Simulation summary

Calculations on NaSi₂P₅ (C2/m) with r2SCAN+rVV10 yield a unit cell volume of 697.9 Å³ and a number of formula units Z of 4.

With r2SCAN meta-GGA, we obtain for Rb₇Si₂O₇(NO₃) (R3) a conventional cell volume (hexagonal axes) of 1273 Å³ and a number of atoms in the cell of 60.

Calculations on nickel orthotellurate (R3) with DFT (PBE) yield a volume of the unit cell (hexagonal axes, 30 atoms) of 320.1 Å³ and a volume per atom of 10.67 Å³.

With MACE-MPA-0 (machine-learned potential), we obtain for Ca2CdO3 (Immm) a cell volume of 178.7 Å³ and a number of atoms in the cell of 12.

Calculations on PrLuO₃ (Cmcm) with r2SCAN meta-GGA yield a unit cell volume (Z = 4) of 281.8 Å³.

With DFT (PBEsol), we obtain for ScPd4CuGa2 (P4/mmm) a unit cell volume of 116.2 Å³ and a number of formula units Z of 1.

With r2SCAN meta-GGA, we obtain for MgZn₂Se₃ (P3m1) a unit-cell volume (Z = 1) of 143.3 Å³.

Calculations on BiIr₂O₆ (P-31m) with r2SCAN meta-GGA yield a cell volume V of 115.6 Å³ and a number of atoms in the cell of 9.